First-principles data

r²SCAN with HSE06 band edges predicts that substitutional Ba on the C site (BaC) in 4H-SiC in P6_3mc, hexagonal (Wyck. 2b, frac. coords. 1/3 2/3 0.44) (remark: further charges may be stable) has an emission width at 300 K (hole capture at charge +1) of 0.33 eV.
r²SCAN+rVV10 with HSE06 band edges gives Se on Cd's site in MgCdSe2 in P-4m2 an emission width at 300 K (electron capture at charge +1) of 0.44 eV.
r²SCAN+rVV10 with HSE06 band edges gives the As vacancy (VAs) in MgSnAsP in I2_12_12_1, orthorhombic an emission width at 300 K (hole capture at charge -1) of 0.28 eV.
r²SCAN with HSE06 band edges predicts that Hf vacancy in cubic Hf3N4 in I-43d has an emission width at 300 K (electron capture at charge +2) of 0.50 eV.
r²SCAN with HSE06 band edges gives the Be vacancy (VBe) in BeAl2SiN4 in I-42m, tetragonal an emission width at 300 K (electron capture at charge -1) of 0.62 eV.
r²SCAN with HSE06 band edges gives substitutional Sn on the Si site (SnSi) in sinoite (Si2ON2) an emission width at 300 K (hole capture at charge -2) of 0.82 eV.
r²SCAN with HSE06 band edges gives substitutional O on the As site (OAs) in Ca3Al2As4 in C2/c, monoclinic (8f site, fractional coordinates 0.15, 0.09, 0.94) (remark: further charges may be stable) an emission width at 300 K (hole capture at charge -1) of 0.44 eV.
r²SCAN+rVV10 with HSE06 band edges predicts that substitutional Ni on the Zn site (NiZn) in ordered ZnTe0.5Se0.5 in I-42d, tetragonal has an emission width at 300 K (hole capture at charge -1) of 0.22 eV.
r²SCAN+rVV10 with HSE06 band edges gives Tm on Th's site in SrThBr6 in Pmma (remark: further charges may be stable) an emission width at 300 K (electron capture at charge 0) of 0.56 eV.
r²SCAN with HSE06 band edges gives substitutional Mg on the Al site (MgAl) in Ca3Al3NbSi2O14 in P321, trigonal an emission width at 300 K (electron capture at charge 0) of 0.88 eV.
r²SCAN with HSE06 band edges gives the Te vacancy (VTe) in Sc6TeO12 in R-3, rhombohedral (remark: further charges may be stable) an emission width at 300 K (electron capture at charge -5) of 0.68 eV.
r²SCAN with HSE06 band edges gives a Mg-on-W antisite defect (MgW) in double perovskite Ca2MgWO6 (remark: further charges may be stable) an emission width at 300 K (electron capture at charge -1) of 0.52 eV.
r²SCAN with HSE06 band edges gives substitutional Li on the Sr site (LiSr) in SrY2Si3O10 in P-1, triclinic (remark: further charges may be stable) an emission width at 300 K (electron capture at charge 0) of 0.79 eV.
r²SCAN with HSE06 band edges gives the As vacancy (VAs) in ordered Ga0.875Al0.125As in F-43m, cubic (Wyckoff 16e, x = 0.88, y = 0.88, z = 0.88) (remark: further charges may be stable) an emission width at 300 K (electron capture at charge 0) of 0.35 eV.
r²SCAN+rVV10 with HSE06 band edges predicts that substitutional Ni on the Al site (NiAl) in CdAlSbS in R3m, rhombohedral has an emission width at 300 K (hole capture at charge -1) of 0.22 eV.
r²SCAN with HSE06 band edges predicts that the O vacancy (Vac_O) in Sr5V3O12F in P6_3/m, hexagonal (6h position, fractional coordinates 0.53, 0.13, 0.25) (remark: further charges may be stable) has an emission width at 300 K (hole capture at charge +1) of 0.64 eV.